First-principles data

PET-OMAD-S (machine-learned potential) run on face-centered cubic Pt finished: volume of the unit cell (4 atoms) = 59.99 Å³
PET-MAD-S 1.6 (machine-learned potential) run on NaAs in P4/mmm finished: volume of the conventional unit cell = 40.02 Å³, number of atoms in the cell = 2